Simulation summary

Formula	Symmetry	Theory	Remark	Result
Fe2IrAu	C2/m	PBEsol	another spin order may be lower	total moment μ$_{tot}$ 6.26 μB per formula unit
lead(II) selenite (PbSeO$_{3}$)	P4$_{1}$, no. 76	r²SCAN	-	total magnetic moment 0.00 μB per formula unit
SnMn$_{3}$N antiperovskite	-	r²SCAN	the magnetic order is undecided	total spin moment 0.00 μB per formula unit
PtCoFe$_{2}$	Pmmm, no. 47	PBE	another spin order may be lower	net magnetic moment 7.24 μB per formula unit
Mn$_{11}$Li$_{4}$O$_{24}$	C2/m, no. 12	r2SCAN+U	the magnetic order is undecided	total spin moment 33.00 μB/formula unit
KBa$_{7}$Cu$_{4}$As$_{7}$O$_{32}$S	Pm, no. 6	r2SCAN+U	-	total magnetic moment 0.00 μB per formula unit
CoTiO3	R-3	PBE	other calculations of this phase find no net moment	total magnetic moment per formula unit 3.0 μB
Ba2LaTaO6	I4/m	r²SCAN	-	net magnetisation per formula unit 0.00 Bohr magnetons
BaSnRuO6	P-31c	r²SCAN	-	net magnetisation per formula unit 0.00 Bohr magnetons
W4CrSi2B	I4/mcm	r²SCAN	-	total spin moment 0.00 μB per formula unit
lithium nickelate (LiNiO$_{2}$)	C2/m, no. 12	r2SCAN+U	the magnetic order is undecided	total spin moment per formula unit 1.0 μB
A15 triniobium aluminide	Pm$\bar{3}$n, no. 223	vdW-DF3-opt2	-	net moment per formula unit 0.00 μB
CrP2	C2/m	r²SCAN	-	magnetic moment 0.00 μB per formula unit
NaCl-type lanthanum mononitride	-	r²SCAN	-	total magnetic moment 0.00 μB/formula unit
AlV$_{3}$B$_{2}$	Pmmn, no. 59	r²SCAN	-	total magnetic moment 0.00 μB/formula unit
Hf2TaPt6	Cmcm	r²SCAN	-	magnetic moment 0.00 μB per formula unit